Task: estimate the DFT (r2SCAN) result for CaEuAgSi3 (Fmmm).
Answer: W_adh with Al(001) (DFT, r²SCAN) 1.20 J m⁻² and W_ad/W_coh with Al(001) (r2SCAN) 0.561